[r²SCAN+rVV10] Na2ZrBr6 in R-3: n-type DOS effective mass = 9.3 mₑ, effective density of states at the conduction band edge at 300 K = 7.1e+20 per cm³, splitting between the lowest and second-lowest conduction bands = 0.01 eV, hole eff. mass = 1.2 mₑ, valence band DOS mass = 1.5 mₑ, valence band effective density of states N_v at 300 K = 4.8e+19 per cm³